crystal  symmetry  case  theory  calculated smallest direct gap [eV]
distrontium silicate  Fddd  (001) facet, thickness t = 6.4 Å  PBEsol+D3(BJ)  3.662